DFT results

Mn6ZnGeN2 (P4/mmm) by r2SCAN (remark: doubtful) -> cell volume (Z = 1) 125.1 Å³
SiS2 (P21/c) by rev-vdW-DF2 -> unit cell volume 273.4 Å³, number of formula units Z 4, volume per atom 22.78 Å³
Pt2Cu3Al5 intermetallic (P4/mmm) by PBE -> conventional cell volume 140.2 Å³, number of formula units Z 1
magnesium scandium niobium oxide Mg2ScNbO6 (R3) by r²SCANh -> unit cell volume (hexagonal axes) 326.7 Å³, number of formula units Z 3